First-principles data

compound & symmetry & functional & result \\
\hline
MgAg$_{5}$Ga$_{6}$ & C2/m & DFT-r2SCAN & unit cell volume 413.8 Å³; number of atoms in the cell 24 \\
CdHg6Te7 & R3m & PET-MAD-S 1.6 (machine-learned potential) & unit cell volume (hexagonal axes) 1491 Å³; number of formula units Z 3 \\
LiMnN$_{2}$ & I$\bar{4}$2d & DFT-r2SCAN & unit cell volume 170.4 Å³; number of atoms in the cell 16 \\
Zr$_{2}$Ru & I4/mmm & DFT-r2SCAN & cell volume V (6 atoms) 114.4 Å³; volume per atom 19.07 Å³ \\
ZrBrCl & R3m & r²SCAN+rVV10 & unit cell volume (hexagonal axes) 207.9 Å³; number of atoms in the cell 9; volume per atom 23.10 Å³ \\
CsIn$_{2}$SbTe$_{2}$ & P$\bar{4}$m2 & r²SCAN+rVV10 & unit cell volume (6 atoms) 229.0 Å³ \\
LaYO$_{3}$ (lanthanum yttriate) & R3c & DFT-r2SCAN & unit cell volume (hexagonal axes) 472.2 Å³; number of formula units Z 6 \\
ordered Bi$_{2}$Te$_{0.5}$S$_{2.5}$ & P2$_{1}$/m & r²SCAN+rVV10 & volume of the unit cell 559.8 Å³; number of atoms in the cell 20 \\
Ge2SiC & P3m1 & PET-MAD-S 1.6 (machine-learned potential) & cell volume V (Z = 1) 65.75 Å³ \\
GeC2N2Se2 & P-1 & r²SCAN+rVV10 & volume of the conventional unit cell 283.5 Å³; number of formula units Z 2; volume per atom 20.25 Å³ \\
CdHgZn$_{3}$Se$_{5}$ & Imm2 & DFT-r2SCAN & unit cell volume 503.0 Å³; number of formula units Z 2 \\
TiO2 & P3121 & MACE-MPA-0 (machine-learned potential) & unit cell volume (Z = 3) 177.5 Å³ \\
VCo$_{4}$Ga$_{3}$ & I4/mmm & DFT-r2SCAN & unit cell volume 187.8 Å³; number of formula units Z 2 \\
O & Cmcm & rev-vdW-DF2 & unit cell volume (8 atoms) 97.26 Å³ \\
ZnCuAl & Ama2 & DFT-r2SCAN & unit cell volume 160.8 Å³; number of formula units Z 4 \\
ullmannite-type IrSbS & - & MACE-MPA-0+D3(BJ) (machine-learned potential) & unit-cell volume (12 atoms) 220.8 Å³ \\
BaAu$_{3}$Si & P4/nmm & DFT-r2SCAN & unit-cell volume 227.8 Å³; number of formula units Z 2 \\
B1 zinc monoxide & - & DFT-PBEsol & conventional cell volume (Z = 4) 78.08 Å³; volume per atom 9.760 Å³ \\
ScZrGe & P4/nmm & DFT-r2SCAN & cell volume (6 atoms) 125.1 Å³ \\
BaTa$_{2}$N$_{4}$ & Cc & DFT-r2SCAN & unit-cell volume 542.6 Å³; number of formula units Z 4 \\
Rh$_{3}$Cu & I4/mmm & DFT-r2SCAN & cell volume V 212.5 Å³; number of formula units Z 4 \\
EuCdGeS4 & Ama2 & DFT-r2SCAN & unit cell volume 672.3 Å³; number of atoms in the cell 28; volume per atom 24.01 Å³ \\
InCu$_{3}$O$_{2}$ & R$\bar{3}$m & DFT-PBE & unit cell volume (hexagonal axes) 298.4 Å³; number of atoms in the cell 18 \\
wurtzite indium monoantimonide & P6$_{3}$mc & PET-OMAD-S (machine-learned potential) & unit cell volume 138.4 Å³; number of formula units Z 2 \\